BS [P$\bar{3}$m1] was studied in r2SCAN+rVV10 and r2SCAN, where its mean longitudinal polar phonon equals 84 meV. Within r2SCAN+rVV10 and r2SCAN, BaP$_{3}$ [P2$_{1}$/c] is found to have a mean longitudinal polar phonon of 19 meV. SnO [Pmn21] was studied in r2SCAN+rVV10 and r2SCAN, where its mean longitudinal polar phonon equals 57 meV. ScInS2 [P63/mmc] was studied in r2SCAN, where its mean longitudinal polar phonon equals 26 meV.